First-principles data

Crystal, Symmetry, System, Functional, Remark, Result
cubic TaV, Pm-3m, "(1,1) superlattice", WC, -, density of states within about 0.4 eV of the Fermi energy 1.623 states/eV per atom; ħω_p (directional average) 8.215 eV; direction-averaged ρλ 3.840 10⁻¹⁶ Ω m²
trigonal Ta2WAlC2, P3m1, "Hf_Ta center (site 3 of 4), on 1 of 16 sublattice sites", r2SCAN meta-GGA, "doubtful: the cells may differ in a second way, such as a distortion that only some of them made, so their differences needn't come from the stated change", density of states within about 0.4 eV of the Fermi energy 0.323 states/eV per atom
SnGe3Si10, R3m, "C substituting for Si (site 7 of 10), 1 in 30", DFT (PBEsol), -, density of states within about 0.4 eV of the Fermi energy 0.110 states/eV per atom
Ti4N3, I4/mmm, -, HSE06 hybrid DFT, -, density of states within about 0.4 eV of the Fermi energy 0.408 states/eV per atom
orthorhombic Ir3WO8, Immm, -, TPSS, -, density of states within about 0.4 eV of the Fermi energy 0.434 states/eV per atom; spin polarization near the Fermi level -0.11 %; max. atomic spin moment ms 0.087 Bohr magnetons
cubic CaZnSn, F-43m, "Ga_Sn center, on 1 of 8 sublattice sites", HSE06 hybrid DFT, -, density of states within about 0.4 eV of the Fermi energy 0.141 states/eV per atom
Ta2TiC3, P4/nmm, -, DFT (PBEsol), -, density of states within about 0.4 eV of the Fermi energy 0.288 states/eV per atom
MgIr2In, P4/mmm, "neutral Ir-on-Mg antisite, 32-atom cell", HSE06 hybrid DFT, -, density of states within about 0.4 eV of the Fermi energy 0.256 states/eV per atom
Zr4CN3, P4/mmm, "B substituting for C, 1 in 4", r2SCAN meta-GGA, -, density of states within about 0.4 eV of the Fermi energy 0.287 states/eV per atom
orthorhombic VFeAs2, Pmc21, "spin spiral, turn angle 90°", DFT-LDA, -, density of states within about 0.4 eV of the Fermi energy 0.937 states/eV per atom; max. atomic spin moment ms 0.818 Bohr magnetons; total energy with respect to the ferromagnetically initialised state 20.97 meV per Fe atom
triclinic Pt4SSe4Te3, P1, -, HSE06 hybrid DFT, -, density of states within about 0.4 eV of the Fermi energy 0.206 states/eV per atom
hexagonal TiPdSi, P-6m2, -, LDA (VWN), -, density of states within about 0.4 eV of the Fermi energy 0.634 states/eV per atom